Calculated properties

Nb<sub>9</sub>Zr(100) slab [P4/m], same orientation, cut at a different position / r2SCAN meta-GGA / surface energy 2.16 J m⁻²
CoIrSi4 [P4/mmm] / PET-OMat-S (machine-learned potential) / C<sub>44</sub> 63.16 GPa / Poisson's ratio (Hill) 0.362 / speed of sound (longitudinal, polycrystalline) 5.769 km/s / transverse sound velocity v<sub>t</sub> of the polycrystalline aggregate 2.684 km/s / Θ<sub>D</sub> (elastic) 371.5 K
LaMgZn [P-6m2] / r2SCAN meta-GGA / average volume per atom 25.2 Å^3/atom
HgPdSe2 [C2/m] / r2SCAN+rVV10 / theoretical energy gap 0.62 eV
Al<sub>3</sub>C<sub>3</sub>Cr<sub>2</sub>Ti<sub>4</sub> [C2/c] / r2SCAN meta-GGA / E<sub>f</sub> -0.57 eV per atom
Pd<sub>4</sub>Te [Fdd2] / r2SCAN meta-GGA / E<sub>f</sub> -0.19 eV per atom
CsBeAs [C2/m] / r2SCAN meta-GGA / theoretical density 4.101 g/cm^3 / average nearest-neighbor distance ⟨d<sub>NN</sub>⟩ 2.661 Å / a-axis lattice constant 14.15 Å / unit cell dimension b 3.876 Å / c lattice constant 6.695 Å / conventional-cell β 107.0 degrees
RhScZn<sub>4</sub> [F-43m] / r2SCAN meta-GGA / min. optical phonon freq. at Γ (imag. as negative) 98.85 1/cm / extraordinary minus ordinary refractive index 0.000
AgBi<sub>6</sub>Co [R-3] / HSE06 hybrid DFT / E<sub>f</sub> 0.23 eV per atom
GeHgSe [P2<sub>1</sub>/m] / r2SCAN+rVV10 / bare conduction-electron plasma energy E<sub>p</sub> 3.18 eV / smallest eigenvalue of the unscreened plasma frequency tensor 2.42 eV / lowest plasmon excitation energy 14.84 eV / solar-weighted absorptance of an optically thick sample 48 % / visible light transmission (VLT) through a 10 nm film 19 % / spectral extent of optical hyperbolicity 0.07 eV
Ag<sub>2</sub>Se<sub>3</sub>Si [Cmc2<sub>1</sub>] / r2SCAN+rVV10 / formation energy relative to the convex hull 40 meV atom⁻¹ / cohesive energy 3.50 eV per atom / theoretical density 5.50 g/cm^3
AlB<sub>2</sub>CrO<sub>6</sub> [R-3] / r2SCAN meta-GGA (remark: the magnetic order is undecided) / net magnetic moment μ 0.30 μ_B/atom
AsO<sub>3</sub>Tl [R-3] / r2SCAN+rVV10 / formation energy relative to the convex hull 0.0 meV atom⁻¹ / cohesive energy 4.08 eV per atom / theoretical density 6.99 g/cm^3 / DFT+SOC formation energy -1.258 eV per atom
Ba6Bi3As [P21/c] / r2SCAN shifted to the HSE06 gap + SOC / refractive index along the b axis at 589 nm 3.21 / n (λ = 589 nm, E at 8° to a) 3.21 / refractive index at 589 nm nearly normal to the ab plane 3.40
B<sub>5</sub>IMg<sub>8</sub>N<sub>10</sub> [Imma], magnesium vacancy defect, 8i site at (0.2, 0.25, 0.03), under the growth conditions most favorable for the defect / r2SCAN with HSE06 band edges / formation energy with the Fermi level at midgap 4.64 eV
Al<sub>2</sub>InO<sub>6</sub>Sc [P-3m1] / DFT (PBEsol) / total (electronic + ionic) dielectric constant 13.3